Crystal & Space group & System & Functional & Result \\
\hline
CaMnOS & Cmc2$_1$ & temperature: 300 K & DFT (r2SCAN) & phonon frequency at which cumulative κ$_{lat}$ reaches 50% of the total 61 cm⁻¹; phonon frequency at which cumulative κ$_{lat}$ reaches 90% of the total 179 cm⁻¹ \\
ordered Hg$_{0.4}$Cd$_{0.4}$Zn$_{0.2}$Te & I$\bar{4}$m2 & (001) surface, top layer a half-occupied layer of Hg, then Te and Cd, from the bulk band edges & hybrid DFT (HSE06) & conduction band minimum below the vacuum level 4.35 eV \\
Sc-Ni-Ga compound Sc$_3$Ni$_2$Ga & P4/mmm & - & DFT (r2SCAN) & average Sc Bader charge 1.47 e; average Ni Bader charge -1.55 e; average Ga Bader charge -1.31 e \\
potassium metaantimonate & Fd$\bar{3}$m & - & DFT (r2SCAN) & electron occupation of the 2p subshell per oxygen atom 5.1; O 2p-band center vs. VBM (occupied states) -1.90 eV \\
Ca2PdN & Cmcm & - & DFT (r2SCAN) & ε$_1$ at 633 nm 5.7; optical dielectric constant (imaginary part, 633 nm) 11 \\
BN & P63/mmc & - & DFT (r2SCAN) & magnetic moment per atom 0.00 Bohr magnetons per atom \\
Pt-Pd-Fe compound PtPdFe$_3$ & I4mm & - & DFT-PBEsol & volume 12.8 Å³ per atom \\
SnF$_3$(100) [Fm$\bar{3}$m]/Xe(100) [Fm$\bar{3}$m] & - & - & r²SCAN+rVV10 & work of interfacial separation 0.170 J m⁻²; shortest distance across the interface 3.38 Å; interfacial dipole 0.361 eV \\
Ca-La-Zn compound CaLaZn$_2$ & Fm$\bar{3}$m & - & DFT (r2SCAN) & absorptive part of the interband relative permittivity at 0.5 eV 46; absorptive part of the interband relative permittivity at 0.75 eV 38; absorptive part of the interband relative permittivity at 1 eV 21; absorptive part of the interband relative permittivity at 1.25 eV 17; absorptive part of the interband relative permittivity at 1.5 eV 17; absorptive part of the interband relative permittivity at 2 eV 20 \\
Th-In compound Th$_8$In & I4/mmm & - & DFT (r2SCAN) & ρλ along the worst axis 12.1 ×10⁻¹⁶ Ω m² \\
magnesium hafnium nitride MgHfN$_2$ & Pnma & - & DFT (r2SCAN) & Mg a-axis RMS displacement at 298 K 0.075 Å; RMS atomic displacement (Mg, b axis, 298 K) 0.065 Å; r.m.s. amplitude of thermal vibration of Mg along the c-axis at T = 298 K 0.074 Å; Hf a-axis RMS displacement at 298 K 0.056 Å; RMS atomic displacement (Hf, b axis, 298 K) 0.054 Å; r.m.s. amplitude of thermal vibration of Hf along the c-axis at T = 298 K 0.058 Å \\
C9H9NO4 & P-1 & - & r²SCAN+rVV10 & average C Bader charge 0.21 e; average H Bader charge 0.13 e; average O Bader charge -0.87 e; average N Bader charge 0.37 e \\
cobalt rhodium iridium oxide CoRh$_2$IrO$_8$ & P2/m & - & r²SCAN+U & volume 10.0 Å³ per atom \\
NpP2BrO8 & P-1 & - & hybrid DFT (HSE06) & calculated band gap E$_g$ 1.76 eV \\
lutetium nickel germanide LuNiGe$_2$ & Immm & - & DFT (r2SCAN) & reflectance (λ = 450 nm) 47 %; reflectance (λ = 550 nm) 51 %; reflectance (λ = 633 nm) 50 %; reflectance (λ = 650 nm) 50 % \\
CoSi(110) [P2$_1$3]/As$_2$Se$_3$(010) [P2$_1$/c] & - & - & r²SCAN+rVV10 & shortest distance across the interface 2.28 Å; interfacial dipole -0.21 eV \\